DFT results

| Compound | Symmetry | Functional | Remark | Result |
|---|---|---|---|---|
| La4Pt3Zn | Pmm2, no. 25 | r²SCAN | - | volume of the unit cell (Z = 1) 206.8 Å³ |
| GaBiTe2 | P-1, no. 2 | r²SCAN | - | volume of the unit cell 249.5 Å³; number of formula units Z 2 |
| Hg6ZnCdTe8 | P1 | Stillinger-Weber (force field) | - | cell volume (16 atoms) 528.4 Å³; volume per atom 33.03 Å³ |
| La2SnF8 | R-3m, no. 166 | r²SCAN | - | cell volume (hexagonal axes) 480.2 Å³; number of atoms in the cell 33; volume per atom 14.55 Å³ |
| MgH4O2Cl2 | C2/m, no. 12 | r²SCAN | - | cell volume V 226.8 Å³; number of formula units Z 2 |
| bismuth indate | R-3, no. 148 | r²SCAN | - | cell volume (hexagonal axes, 30 atoms) 429.9 Å³ |
| Sr2SnF8 | C2/m, no. 12 | HSE | - | unit cell volume (Z = 2) 352.7 Å³ |
| PbHg2SeTe2 | Imm2 | GGA-PBEsol | - | volume of the unit cell (12 atoms) 433.1 Å³ |
| FeCoB | Ima2, no. 46 | HSE | doubtful | cell volume V 112.0 Å³; number of formula units Z 4 |
| Cr2MoCu12 | I4/m, no. 87 | PET-OMat-S (machine-learned potential) | - | cell volume V 375.0 Å³; number of formula units Z 2 |
| bismuth oxyselenide | I4/mmm, no. 139 | PET-OMAD-S (machine-learned potential) | - | unit cell volume 181.9 Å³; number of atoms in the cell 10; volume per atom 18.19 Å³ |
| SrPbCl2I2 | P-1, no. 2 | vdW-DF-C09 | - | cell volume 405.0 Å³; number of atoms in the cell 12 |
| CaNiSi2 | Cmcm, no. 63 | r²SCAN | - | unit cell volume 266.7 Å³; number of formula units Z 4 |
| BaGeTe3 | P-1, no. 2 | r²SCAN | doubtful: it relaxed to a cell whose proportions differ from the given one's by over 8% | cell volume 387.1 Å³; number of atoms in the cell 10 |
| Na2ZnSn2S6 | Fdd2, no. 43 | OFR2 | - | unit cell volume 2193 Å³; number of atoms in the cell 88 |
| PbZnSnS4 | R3m, no. 160 | LDA | - | conventional cell volume (hexagonal axes, 21 atoms) 503.8 Å³ |
| LiMgInO3 | Imm2 | r²SCAN | - | conventional cell volume (Z = 2) 122.7 Å³ |
| hexagonal potassium antimonide | - | r²SCAN+rVV10 | - | cell volume V 336.1 Å³; number of atoms in the cell 8 |
| Ru12AlGa2 | I4/m, no. 87 | SOGGA | - | volume of the unit cell 401.4 Å³; number of formula units Z 2 |
| GaAl4As5 | Cm, no. 8 | PET-MAD-S 1.6 (machine-learned potential) | - | unit cell volume 458.1 Å³; number of formula units Z 2; volume per atom 22.90 Å³ |
| terbium disulfide | P21/c, no. 14 | r²SCAN+rVV10 | - | volume of the unit cell 240.5 Å³; number of atoms in the cell 12 |
| ScPt4Al | I4/mmm, no. 139 | r²SCAN | - | cell volume 369.4 Å³; number of atoms in the cell 24; volume per atom 15.39 Å³ |
| Cd2P2Se6 | C2/m | r²SCAN+rVV10 | - | unit cell volume (20 atoms) 504.0 Å³ |
| MgCu5S5Se | P3m1, no. 156 | GGA-PBEsol | - | unit cell volume 217.6 Å³; number of formula units Z 1 |
| Ti2TaO6 | P42/mnm, no. 136 | r²SCAN | - | unit cell volume 197.6 Å³; number of atoms in the cell 18 |
| hafnium carbodiimide | P42/mnm, no. 136 | r²SCAN | - | volume of the conventional unit cell (14 atoms) 238.6 Å³ |
| NdFeNi4 | P-6m2, no. 187 | MACE-MPA-0 (machine-learned potential) | - | cell volume (6 atoms) 86.82 Å³; volume per atom 14.47 Å³ |
| Ag5As | R32, no. 155 | SevenNet-l3i5 (machine-learned potential) | - | volume of the unit cell (hexagonal axes, 18 atoms) 328.4 Å³ |
| MnRhSi | Pnma, no. 62 | GGA-PBE | - | unit cell volume (Z = 4) 165.2 Å³ |
| CuZn15Sn16Sb32 | P-4, no. 81 | HSEsol | - | unit-cell volume (Z = 1) 1966 Å³ |
| CsBSe3 | P21/c | r²SCAN+rVV10 | - | volume of the unit cell 564.4 Å³; number of formula units Z 4 |
| BaPbTiSe4 | P21/m, no. 11 | SevenNet-0 (machine-learned potential) | - | cell volume (14 atoms) 430.4 Å³ |